First-principles data

Q: What does PBEsol+DMFT give for Ni1 Pt4 in I4/m?
A: The electronic heat capacity coefficient is 26.445 mJ/(mol K²).

Q: What does r2SCAN, harmonic give for Bi1 Gd1 Ge26 Si26 in R3m?
A: The zero-point energy (ZPE) calculated with r2SCAN is 46.6 meV atom⁻¹ and the r²SCAN-calculated S_vib at 298 K is 1420 J/(mol K).

Q: What does r2SCAN meta-GGA give for CaNi5Si2 in Immm?
A: The E_hull is 34 meV atom⁻¹, the cohesive energy per atom is 4.80 eV atom⁻¹, the N(EF) is 0.51 per eV per atom, the band-structure Sommerfeld coefficient γ_band is 9.60 mJ/(mol K²) and the mass per unit volume is 6.11 g cm⁻³.

Task: estimate the r2SCAN+U result for Co1 O6 Ru1 Sr1 in P312.
Answer: phonon entropy at 50 K 14.4 J/(mol K), phonon entropy at 100 K 45.0 J/(mol K), phonon entropy at 200 K 110.7 J/(mol K), phonon entropy at 298 K 170.1 J/(mol K), phonon entropy at 600 K 302.4 J/(mol K) and phonon entropy at 1000 K 410.4 J/(mol K)

Q: What does r2SCAN meta-GGA give for Er2 Mo3 Si4 in P2_1/c?
A: The E_hull is 6 meV atom⁻¹, the N(EF) is 0.31 per eV per atom, the band-structure Sommerfeld coefficient γ_band is 6.48 mJ/(mol K²) and the mass per unit volume is 8.23 g cm⁻³.

Q: What does r2SCAN meta-GGA give for As2 Co2 Sc1 in P4/nmm?
A: The E_hull is 166 meV atom⁻¹, the cohesive energy per atom is 4.40 eV atom⁻¹, the N(EF) is 0.49 per eV per atom, the band-structure Sommerfeld coefficient γ_band is 5.80 mJ/(mol K²) and the mass per unit volume is 7.11 g cm⁻³.

Q: What does r2SCAN meta-GGA give for Ir2 Si1 Y2 in C2/c?
A: The E_hull is 23 meV atom⁻¹, the cohesive energy per atom is 6.47 eV atom⁻¹, the N(EF) is 0.68 per eV per atom, the band-structure Sommerfeld coefficient γ_band is 7.95 mJ/(mol K²), the mass per unit volume is 9.94 g cm⁻³ and the formation energy with SOC is -1.027 eV atom⁻¹.

Q: What does PBEsol+DMFT give for As1 Co1 Cu1 in F-43m?
A: The electronic heat capacity coefficient is 10.458 mJ/(mol K²).